Task: estimate the r2SCAN meta-GGA result for Ru4Zn3NiP4 [P-43m].
Answer: calculated band gap 0.00 eV

Task: estimate the r2SCAN with HSE06 band edges result for a vanadium vacancy defect in columbite-type MgV2O6.
Answer: unpaired electrons (charge +1) 0.00, unpaired electrons (charge 0) 1, unpaired electrons (charge -1) 0.00, unpaired electrons (charge -2) 1, unpaired electrons (charge -3) 0.00 and unpaired electrons (charge -4) 1

Q: What does r2SCAN meta-GGA give for KVO3 [Pbcm, no. 57]?
A: The formation energy is -2.54 eV/atom.
In the lab, it shows a formation enthalpy of -1170 kJ/mol (orthorhombic).

Task: estimate the r2SCAN+U result for HfVO4 [I4_1md, no. 109].
Answer: elastic constant (C11) 441 GPa, elastic constant (C12) 26.7 GPa, elastic constant (C13) 101 GPa, elastic constant (C33) 268 GPa, elastic constant (C44) 108 GPa and elastic constant (C66) 45.0 GPa

Task: estimate the r2SCAN meta-GGA result for ZnGa2SeS3 [P1] (at 300 K).
Answer: frequency below which heat is carried (50%) 47 cm-1 and frequency below which heat is carried (90%) 77 cm-1

Q: What does PBEsol+DMFT at 600 K give for olivine LiCoAsO4?
A: The magnetic ions' share of the states at the poorer edge of the gap by DMFT, taken as 0 if there is no gap or a wide band sets it is 26 %.

Q: What does r2SCAN meta-GGA give for ZnAl4O7 [C2/c]?
A: The electron effective mass is 0.42 m_e.

Q: What does HSE06 hybrid DFT give for Hf on Sn's site in amorphous ZnSnO3 (mean over sites) (remark: this method missed its lab check; a learned potential made the glass; only 2 of 6 sites gave a value)?
A: The vertical level above valence band (charge 0 to +1) is -0.24 eV and the vertical level below conduction band (charge 0 to +1) is 2.71 eV.

Task: estimate the r2SCAN meta-GGA result for Ba2Zn5In [Cmcm, no. 63].
Answer: field gradient Vzz (In) 10.5 ×10²¹ V/m², field gradient's asymmetry (In) 0.06, quadrupole coupling size (In) 197 MHz and highest NQR line (In) 32.8 MHz

Task: estimate the r2SCAN meta-GGA result for RhSn [P6/mmm, no. 191].
Answer: mean Bader charge (Rh) -0.63 e and mean Bader charge (Sn) 0.63 e

Q: What does r2SCAN meta-GGA give for a Cu3NbSeS3(10-11) slab [R3m, no. 160] (terminated by half a plane of Cu over Se, from the bulk band edges)?
A: The surface ionization energy is 4.75 eV.

Q: What does r2SCAN+rVV10 give for Ni(ClO4)2 [R-3, no. 148]?
A: The electron density of states mass is 24 m_e, the effective density of conduction states at 300 K is 2.9e+21 per cm³, the distance to the next conduction band of its spin is 0.00 eV, the distance to the conduction bottom of the other spin is 2.62 eV, the hole mass is 38 m_e and the hole density of states mass is 27 m_e.

Q: What does r2SCAN meta-GGA give for Ce4Si3S12 [R3c, no. 161]?
A: The formation energy is -1.67 eV/atom.

Task: estimate the r2SCAN+rVV10 result for Ba2SiSe4 [P2_1/m, no. 11] (at 300 K).
Answer: median free path (heat carriers) 14 nm, median speed (heat carriers) 1.7 km/s and median lifetime (heat carriers) 7.3 ps

Q: What does r2SCAN meta-GGA give for Ba5Ca [Cmmm]?
A: The site moments (Ca) is -0.08 μB.

Task: estimate the rigid-ion Morse (force field) result for rutile GeO2 [P4_2/mnm, no. 136] (remark: without LO-TO splitting).
Answer: highest zone-center phonon 974 cm-1
In the lab, it shows a highest zone-centre phonon of 870 cm⁻¹ (rutile, B2g Raman).

Q: What does r2SCAN meta-GGA give for rock-salt ZrN [Fm-3m]?
A: The rms displacement along one axis at 0 K (Zr) is 0.033 Å and the rms displacement along one axis at 0 K (N) is 0.052 Å.

Task: estimate the r2SCAN meta-GGA result for LiPa9O20 [P-1, no. 2].
Answer: magnetic moment 0.20 μB/atom

Q: What does r2SCAN+rVV10 shifted to the HSE06 gap give for AgCu2ZrCl8 [P-1, no. 2]?
A: The calculated onset above band gap is 0.00 eV, the onset of direct absorption at 10 per μm is 1.11 eV, the direct absorption at 589 nm is 1.2 per μm and the efficiency of an ideal solar cell 0.5 μm thick by direct absorption is 27.2 %.

Task: estimate the PET-OMat-S (machine-learned potential) result for FeCo3Ni4 [Immm, no. 71].
Answer: volume 10.9 Å³/atom

Task: estimate the HSE06 hybrid DFT result for an Ag vacancy defect in Ag2VO2(AsO4) [P-1, no. 2] (site 2i at 0.11 0.39 0.21) (remark: further charges may be stable).
Answer: transition level above valence band (0/-1) 0.57 eV and transition level below conduction band (0/-1) 2.33 eV

Q: What does PET-OMat-S (machine-learned potential) give for ordered In0.5Ga0.5P0.75As0.25 [R3m, no. 160]?
A: The volume is 24.4 Å³/atom.

Task: estimate the HSE06 hybrid DFT result for He migration by the interstitial mechanism in ZrO2 [P21/c] (monoclinic, charge 0).
Answer: migration barrier (within the (1 0 0) plane) 1.54 eV

Task: estimate the HSE06 hybrid DFT result for interstitial Na diffusion in bulk 2H-MoS2 (+1 charge state) (remark: r2SCAN's barrier changed by -0.16 eV from the smaller supercell to the larger, so it may not be converged in the cell's size).
Answer: migration barrier (within the (0 0 1) plane) 1.07 eV